Calculated properties

crystal	space group	method	unit cell volume (Z = 4) [Å³]
orthorhombic TiSe	Pnma	r2SCAN+D3(BJ)-ATM+SOC	138.1